DFT (r2SCAN) predicts that V6Fe7 (space group R-3m) has a modulus of rigidity of 88.9 GPa, a Young's modulus of 224 GPa, a negative ratio of transverse to axial strain of 0.26, a ρ<sub>calc</sub> of 7.22 g/cm3, a bulk modulus (K) of 156 GPa and a universal elastic anisotropy index of 0.49.
DFT (r2SCAN) gives Ba<sub>2</sub>MgB<sub>6</sub>O<sub>12</sub> (space group R-3) (at 600 K) a Λ<sub>median</sub> of heat-carrying phonons of 14 nm, a thermal-conductivity-weighted median phonon group velocity of 3.1 km s⁻¹ and a median relaxation time of heat-carrying phonons of 3.2 ps.
r2SCAN+rVV10 gives ordered CaTe<sub>0.5</sub>S<sub>0.5</sub> (space group P6<sub>3</sub>/mmc) an energy offset between the first and second valence bands of 0.00 eV.
hybrid DFT (HSE06) gives CrSbS<sub>4</sub> (space group C2/m) an ε<sub>∞</sub> of 7.64, an index of refraction (n) of 2.76, a birefringence δ of 0.777, a sub-gap reflectivity R of 0.220 and an electronic polarizability α<sub>e</sub> of 20.8 Å³ per formula unit.
DFT (r2SCAN) gives Ca<sub>2</sub>CoRhN<sub>2</sub> (space group Pmmm) a resistivity × MFP, worst axis of 128 ×10⁻¹⁶ Ω m².
r2SCAN with HSE06 band edges gives In on Zn's site in ZnSe2O5 (space group Pbcn) (in equilibrium with the phases into which the crystal would decompose) (remark: further charges may be stable) a defect formation enthalpy with the Fermi energy at midgap of 0.75 eV.
DFT (r2SCAN) gives Ti<sub>4</sub>TaFe (space group C2/m) a Ti spin moment magnitude (with SOC) of 0.19 μB, a Fe spin moment magnitude (with SOC) of 0.78 μB and a total spin moment (SOC included) of 0.50 μB per formula unit.
r2SCAN+U predicts that Cu<sub>2</sub>NiSiO<sub>5</sub> (space group C2/m) (at 600 K) has a lattice thermal conductivity along the a axis within a single 100 nm grain of 2.2 W/(m K), a κ<sub>L</sub> along b in a single 100 nm grain of 1.8 W/(m K) and a c-axis lattice thermal conductivity of a single 100 nm grain of 2.9 W/(m K).